First-principles data

compound	symmetry	functional	result
BaAu$_2$	No. 65	SOGGA	conventional cell volume (Z = 2) 159.6 Å³; volume per atom 26.59 Å³
A15 Mo$_3$Ge	-	SevenNet-l3i5 (machine-learned potential)	conventional cell volume 122.6 Å³; number of formula units Z 2
Ca$_3$La$_2$O$_6$	No. 12	r2SCAN meta-GGA	cell volume V 366.5 Å³; number of atoms in the cell 22; volume per atom 16.66 Å³
LaRu$_2$Al$_2$	No. 139	HSE06 hybrid DFT	volume of the unit cell 190.0 Å³; number of formula units Z 2
Ta$_4$NbN$_5$	No. 187	r2SCAN meta-GGA	volume of the conventional unit cell 107.9 Å³; number of formula units Z 1
Nb$_2$Ni$_3$Pt	No. 5	GGA-PBEsol	volume of the conventional unit cell (Z = 2) 161.3 Å³
ordered Sr$_2$Mg$_{0.5}$Zn$_{0.5}$Sb$_{0.5}$As$_{1.5}$	No. 8	GGA-PBEsol	unit-cell volume (20 atoms) 570.6 Å³; volume per atom 28.53 Å³
HfNiSi4	R-3m	PET-OMat-S (machine-learned potential)	volume of the conventional unit cell (hexagonal axes, 18 atoms) 282.2 Å³; volume per atom 15.68 Å³
SrBi$_2$O$_6$	No. 162	r2SCAN+rVV10	conventional cell volume 142.0 Å³; number of formula units Z 1
MgSnO3	R3m	r2SCAN meta-GGA	unit cell volume (hexagonal axes, Z = 3) 174.9 Å³
KLiAgSbSe$_2$S$_2$	No. 5	r2SCAN+rVV10	conventional cell volume (Z = 2) 409.8 Å³
UFeSi2	P21/m	r2SCAN meta-GGA	unit cell volume (Z = 2) 129.1 Å³
TiY2Ge2	P4/mbm	PET-OMat-S (machine-learned potential)	cell volume (Z = 2) 218.6 Å³
Sn$_2$SSe$_2$Te	No. 156	DFT-LDA	conventional cell volume 148.8 Å³; number of formula units Z 1
3C-AlN	-	GGA-PBEsol	cell volume V (8 atoms) 83.89 Å³; volume per atom 10.49 Å³
BaAu	No. 221	r2SCAN meta-GGA	unit-cell volume (2 atoms) 63.44 Å³
Zr$_3$Co$_3$In	No. 63	r2SCAN meta-GGA	conventional cell volume (Z = 4) 469.8 Å³
Ho$_2$ScNi$_2$	No. 148	r2SCAN meta-GGA	volume of the unit cell (hexagonal axes, 45 atoms) 918.0 Å³; volume per atom 20.40 Å³
rock-salt LiBr	-	SCAN	cell volume (8 atoms) 163.3 Å³
MgSn$_2$Te$_3$	No. 164	TPSS	conventional cell volume (6 atoms) 184.1 Å³; volume per atom 30.68 Å³
Mn$_2$AlB	No. 31	MACE-MPA-0 (machine-learned potential)	unit cell volume (Z = 2) 87.33 Å³
CsRbAuBr	No. 216	PET-MAD-S 1.6+D3(BJ) (machine-learned potential)	volume of the conventional unit cell (16 atoms) 585.2 Å³; volume per atom 36.57 Å³
Au2TlBi2	I4/mmm	r2SCAN meta-GGA	unit cell volume (Z = 2) 271.3 Å³
BaSnS$_2$	No. 6	AM05	unit-cell volume 109.9 Å³; number of formula units Z 1
TaNb$_8$	No. 139	r2SCAN meta-GGA	volume of the conventional unit cell 324.7 Å³; number of formula units Z 2; volume per atom 18.04 Å³
Ba2CaOsO6	Fm-3m	GGA-PBE	unit cell volume 601.1 Å³; number of formula units Z 4; volume per atom 15.03 Å³
Li$_2$BaMg$_2$Si$_2$	No. 166	GGA-PBEsol	conventional cell volume (hexagonal axes) 460.1 Å³; number of formula units Z 3; volume per atom 21.91 Å³
Ag2Zn4Al3	P3m1	r2SCAN meta-GGA	volume of the unit cell 142.5 Å³; number of atoms in the cell 9
Nb$_4$AgSnC$_2$	No. 187	PET-MAD-S 1.6 (machine-learned potential)	unit cell volume 123.5 Å³; number of atoms in the cell 8
ordered In$_{0.5}$Al$_{0.5}$Sb	No. 156	r2SCAN meta-GGA	cell volume 129.0 Å³; number of atoms in the cell 4
FePtP$_6$	No. 201	r2SCAN meta-GGA	cell volume 492.2 Å³; number of formula units Z 4
VWBC	No. 6	GGA-PBEsol	conventional cell volume 36.89 Å³; number of formula units Z 1